Calculated properties

Compound	Space group	Theory	Formation energy from the elements [eV atom⁻¹]
trigonal Zn6Se5S	P31m	GGA-PBEsol	-0.68
IrSn	P-62m	r²SCAN	-0.24